SrPd2Cd2 (I4/mmm) | r2SCAN+rVV10 | magnetic moment 0.00 μB/formula unit